Simulation summary

WVS3Se [P3m1, #156] | HSE06+D3(BJ) (remark: another spin order may be lower) | net magnetic moment 1.01 μB per formula unit
ZnInOF3 [Amm2, #38] | r2SCAN+rVV10 | total spin moment 0.00 μB per formula unit
CsCl-type RhMn | PBE (remark: other calculations of this phase find no net moment) | magnetic moment 4.03 μB per formula unit
Sc15In16TiS48 [P1, #1] | HSE06+D3 (remark: the magnetic order is undecided) | total magnetic moment 1.00 μB/formula unit
La2IrSi3 [Fmmm, #69] | r2SCAN+rVV10 | net moment per formula unit 0.00 μB
ZrSnF6 [Fm-3m] | r2SCAN | total spin moment 0.00 μB per formula unit
NiC2N2SeS [Cm, #8] | N12-SX (remark: another spin order may be lower) | net magnetic moment per formula unit 2.00 μB
CaInO2 [R-3m, #166] | r2SCAN | net moment 0.00 μB/formula unit
Cr2Ru3Si [P6_3/mmc, #194] | PBE | magnetic moment 0.00 μB/formula unit
Ba5O3Se2 [Immm, #71] | r2SCAN+rVV10 | net moment per formula unit 0.00 μB
Ta3Mn5Co3Zn [P3m1, #156] | HSE06 (remark: another spin order may be lower) | magnetic moment per formula unit 11.32 μB
KRuF6 [P312, #149] | PBEsol (remark: another spin order may be lower) | magnetic moment per formula unit 3.00 μB
La2TiVO6 [Fm-3m, #225] | r2SCAN (remark: another spin order may be lower) | total magnetic moment per formula unit 2.88 μB
VCl2 [Pnnm, #58] | r2SCAN | total magnetic moment 0.00 μB per formula unit
WCrO4 [P-42_1m, #113] | PBEsol | net magnetic moment per formula unit 0.00 μB
monoclinic InSe [C2/m, #12] | HSE06+D3 | magnetic moment per formula unit 0.00 μB